First-principles data

| Compound | Symmetry | Functional | Remark | Result |
|---|---|---|---|---|
| BaYPt2 | Pmmn | DFT (r2SCAN) | - | total spin moment per formula unit 0.00 μB |
| CsSbS2 | P21/c | r2SCAN+rVV10 | - | magnetic moment 0.00 μB/formula unit |
| Cs2YCuP2 | P-4m2 | r2SCAN+rVV10 | - | magnetic moment 0.00 μB per formula unit |
| MnCoAgGe | F-43m | SCAN | another spin order may be lower | net magnetic moment 5.83 μB/formula unit |